First-principles data

Crystal & Symmetry & Theory & Remark & Result \\
\hline
Sc$_{2}$Se$_{3}$ & R$\bar{3}$ & r2SCAN with spin–orbit coupling & The undoped crystal's own electrons and holes change the coefficient by 10 μV/K or more up to 10¹⁸ per cm³ at 900 K, and the second set's often at heavier doping and lower temperature too. Those values hang on the gap, and on giving electrons and holes the same relaxation time. r2SCAN usually makes a gap too narrow. HSE06 gives these bands a gap of 1.68 eV & undoped Seebeck coefficient (a, 600 K) 406 μV/K; undoped Seebeck coefficient (a, 900 K) 288 μV/K; undoped Seebeck coefficient (c, 600 K) 599 μV/K; undoped Seebeck coefficient (c, 900 K) 415 μV/K \\
SrGeO$_{3}$ & Pm$\bar{3}$m & r2SCAN with spin–orbit coupling & The undoped crystal's own electrons and holes change the coefficient by 10 μV/K or more up to 10¹⁹ per cm³ at 900 K, and the second set's often at heavier doping and lower temperature too. Those values hang on the gap, and on giving electrons and holes the same relaxation time. r2SCAN usually makes a gap too narrow. HSE06 gives these bands a gap of 2.01 eV & undoped Seebeck coefficient (600 K) -598 μV/K; undoped Seebeck coefficient (900 K) -385 μV/K \\
TiPtO$_{4}$ & I4$_{1}$md & r2SCAN with spin–orbit coupling & The undoped crystal's own electrons and holes change the coefficient by 10 μV/K or more up to 10¹⁹ per cm³ at 900 K, and the second set's often at heavier doping and lower temperature too. Those values hang on the gap, and on giving electrons and holes the same relaxation time. r2SCAN usually makes a gap too narrow. HSE06 gives these bands a gap of 2.34 eV & undoped Seebeck coefficient (600 K) -282 μV/K; undoped Seebeck coefficient (900 K) -231 μV/K \\
AgBa$_{2}$Si$_{3}$ & Fddd & r2SCAN with spin–orbit coupling & The undoped crystal's own electrons and holes change the coefficient by 10 μV/K or more up to 10¹⁹ per cm³ at 300 K, up to 10²⁰ at 600 K and up to 10²¹ at 900 K, and the second set's often at heavier doping and lower temperature too. Those values, of which some even have their sign reversed, hang on the gap, and on giving electrons and holes the same relaxation time. r2SCAN usually makes a gap too narrow & undoped Seebeck coefficient (c, 300 K) 114 μV/K; undoped Seebeck coefficient (c, 600 K) 60 μV/K \\
SnAu$_{3}$P$_{7}$ & P2$_{1}$/m & r2SCAN with spin–orbit coupling & The undoped crystal's own electrons and holes change the coefficient by 10 μV/K or more up to 10¹⁹ per cm³ at 300 K, up to 10²⁰ at 600 K and up to 10²⁰ at 900 K, and the second set's often at heavier doping and lower temperature too. Those values, of which some even have their sign reversed, hang on the gap, and on giving electrons and holes the same relaxation time. r2SCAN usually makes a gap too narrow. HSE06 gives these bands a gap of 0.47 eV & undoped Seebeck coefficient (300 K) -53 μV/K; undoped Seebeck coefficient (600 K) -29 μV/K; undoped Seebeck coefficient (900 K) -21 μV/K \\
SrLi$_{4}$N$_{2}$ & I4$_{1}$/amd & r2SCAN with spin–orbit coupling & The undoped crystal's own electrons and holes change the coefficient by 10 μV/K or more up to 10¹⁸ per cm³ at 900 K, and the second set's often at heavier doping and lower temperature too. Those values hang on the gap, and on giving electrons and holes the same relaxation time. r2SCAN usually makes a gap too narrow. HSE06 gives these bands a gap of 1.83 eV & undoped Seebeck coefficient (900 K) -690 μV/K \\
Sn$_{2}$K$_{2}$S$_{5}$ & C2/c & r2SCAN with spin–orbit coupling & - & undoped Seebeck coefficient (900 K) -671 μV/K \\
AgBiZnO4 & Imma & HSE06 with spin–orbit coupling & - & undoped Seebeck coefficient (300 K) -510 μV/K; undoped Seebeck coefficient (600 K) -258 μV/K; undoped Seebeck coefficient (900 K) -188 μV/K \\